compound; symmetry; method; unit-cell volume [Å³]; number of formula units Z; volume per atom [Å³]
LiSiB; P6̄m2, no. 187; r²SCAN; 63.24; 2; 10.54